Calculated properties

film of trigonal Ca(OH)2(0001) on tetragonal IrO2(100) / r2SCAN+rVV10 (remark: this method missed its lab check) / out-of-plane static ε_r of the film: 4.34
Pnma CaZrO3(100) on Pm-3m FeCo(110) / r2SCAN+rVV10 (remark: this method missed its lab check) / out-of-plane static ε_r of the film: 27.9